formula	space group	case	method	Seebeck coefficient at 900 K (doping 1e+18 per cm³) [μV/K]	Seebeck coefficient at 900 K (doping 1e+19 per cm³) [μV/K]
orthorhombic mercury cadmium selenide (HgCdSe$_2$)	No. 31	conduction electrons	HSE06+SOC	-272	-134